Simulation summary

DFT (PBEsol) predicts that VRuAs (F-43m) has a cell volume of 187.5 Å³ and a number of atoms in the cell of 12.

BLYP predicts that Th2S3 (Pnma, #62) has a unit cell volume of 497.4 Å³ and a number of formula units Z of 4.

DFT (PBEsol) predicts that InAl2N3 (P3m1) has a cell volume V of 72.39 Å³, a number of formula units Z of 1 and a volume per atom of 12.07 Å³.

r2SCAN+rVV10 predicts that YInTe3 (Ama2, #40) has a cell volume V of 757.2 Å³ and a number of atoms in the cell of 20.

PET-OMAD-S (machine-learned potential) gives Ba2PTaO6 (Fm-3m, #225) a unit cell volume (40 atoms) of 538.2 Å³.

DFT (r2SCAN) predicts that CeRhCu (Pnma) has a unit cell volume of 219.6 Å³ and a number of atoms in the cell of 12.

DFT (r2SCAN) predicts that Li2BeH4 (Pc) has a unit cell volume of 127.3 Å³, a number of formula units Z of 2 and a volume per atom of 9.090 Å³.

PET-MAD-S 1.6 (machine-learned potential) gives NbTiMo2Si4 (Pm, #6) (remark: doubtful: it relaxed to a cell whose proportions differ from the given one's by over 8%) a unit cell volume (Z = 1) of 115.9 Å³.

mBEEF gives IrRhZn4Si2 (P-6m2, #187) a volume of the unit cell (8 atoms) of 116.1 Å³.

r2SCAN+rVV10 gives P15S2 (P21/c, #14) a unit cell volume (68 atoms) of 1444 Å³.

PBE+U predicts that SrFeNbO5 (C2/c) has a unit cell volume of 464.6 Å³ and a number of atoms in the cell of 32.

DFT (r2SCAN) gives SrAsO3 (Cm, #8) a unit cell volume (20 atoms) of 327.8 Å³.

PET-OMat-S (machine-learned potential) gives Al4SbAs2P (P-42m, #111) a cell volume of 195.2 Å³, a number of formula units Z of 1 and a volume per atom of 24.40 Å³.

DFT (PBE) gives tetragonal PbTiO3 (P4mm, #99) a volume of the conventional unit cell (Z = 1) of 70.27 Å³.

DFT (r2SCAN) gives NiV2O6 (C2/m, #12) (remark: doubtful: it relaxed to a cell whose proportions differ from the given one's by over 8%) a cell volume (Z = 2) of 230.9 Å³ and a volume per atom of 12.83 Å³.

optPBE-vdW predicts that Zn2SbBr (I-42d, #122) has a unit cell volume of 483.1 Å³, a number of formula units Z of 4 and a volume per atom of 30.19 Å³.

DFT (r2SCAN) predicts that ZnRuAs (P4/nmm, #129) has a unit cell volume of 95.02 Å³ and a number of formula units Z of 2.

r2SCAN+rVV10 predicts that Cs5S2I (I4/mcm, #140) has a unit cell volume (32 atoms) of 1384 Å³.

optB86b-vdW+U predicts that EuIrGe2 (R-3m, #166) has a cell volume (hexagonal axes) of 245.5 Å³ and a number of atoms in the cell of 12.

DFT (r2SCAN) predicts that GaAs has a conventional cell volume of 181.8 Å³ and a number of atoms in the cell of 8.

DFT (r2SCAN) gives Li3Tb2TmSe6 (C2/m) a unit cell volume (24 atoms) of 553.0 Å³.

DFT (r2SCAN) predicts that Cs2RbF3 (I4/mmm, #139) has a unit cell volume of 308.2 Å³ and a number of formula units Z of 2.

PET-MAD-S 1.6 (machine-learned potential) predicts that ordered Hg0.5Zn0.5Se0.5Te0.5 (R3m, #160) has a unit-cell volume (hexagonal axes, 12 atoms) of 347.9 Å³ and a volume per atom of 28.99 Å³.

DFT (PBE) gives Sn2SSe (Pmm2, #25) a volume of the conventional unit cell of 107.0 Å³ and a number of formula units Z of 1.

DFT (PBEsol) gives C4H14Br2CoN2O6 (P21/c) a volume of the unit cell (Z = 2) of 622.1 Å³.

PET-MAD-S 1.6 (machine-learned potential) gives chalcopyrite CuInS2 (I-42d) a unit cell volume of 339.3 Å³ and a number of formula units Z of 4.

DFT (r2SCAN) gives Ba3CaMgSi2N6 (Fdd2, #43) a unit-cell volume of 1734 Å³ and a number of formula units Z of 8.

DFT (r2SCAN) predicts that InGa3Sb4 (Amm2, #38) has a volume of the unit cell of 487.4 Å³ and a number of formula units Z of 2.

DFT (r2SCAN) predicts that CaYNi (Cmcm, #63) has a volume of the unit cell of 326.6 Å³ and a number of formula units Z of 4.

r2SCAN+rVV10 gives PdGaS3 (Pnnm, #58) a volume of the unit cell of 423.6 Å³ and a number of formula units Z of 4.

DFT (PBE) gives NaSbSe2 (P2/c) a cell volume V (Z = 4) of 449.7 Å³.

r2SCAN+U predicts that Cu2Fe3P6TeO24 (P1, #1) has a unit cell volume of 453.6 Å³ and a number of atoms in the cell of 36.